## Sm2Ga2Se (space group R-3m)
r2SCAN results
unit-cell volume (hexagonal axes): 352.2 Å³
number of formula units Z: 3
volume per atom: 23.48 Å³

## CsMg6Ti11Cd3ZnB30 (space group Cm)
r2SCAN results
unit-cell volume (Z = 2): 1257 Å³

## Na2ZnSiTe4 (space group I-4)
r2SCAN+rVV10 results
unit-cell volume (16 atoms): 509.8 Å³

## LaSbAs (space group P-6m2)
SevenNet-l3i5 (machine-learned potential) results
unit-cell volume (3 atoms): 83.81 Å³

## α-V2O5 (space group Pmmn)
MACE-MPA-0 (machine-learned potential) results
remark: doubtful: it relaxed to a cell whose proportions differ from the given one's by over 8%
unit-cell volume (Z = 2): 200.7 Å³

## Ag5PS4Cl2 (space group Amm2)
r2SCAN results
unit-cell volume (24 atoms): 516.9 Å³

## Ag2FeF4 (space group P4_122)
PBE+U results
unit-cell volume (Z = 4): 439.3 Å³

## NbMn8Co3 (space group P3m1)
PBEsol results
unit-cell volume: 133.7 Å³
number of formula units Z: 1

## VW2 (space group P-3m1)
LAK results
unit-cell volume (3 atoms): 46.78 Å³
volume per atom: 15.59 Å³

## ZrCuIn (space group F-43m)
MACE-MPA-0 (machine-learned potential) results
unit-cell volume (12 atoms): 246.4 Å³

## K3Cl2I (space group P-6m2)
PBE results
unit-cell volume: 221.7 Å³
number of atoms in the cell: 6

## chalcopyrite cadmium silicon arsenide (space group I-42d)
r2SCAN results
unit-cell volume: 383.4 Å³
number of atoms in the cell: 16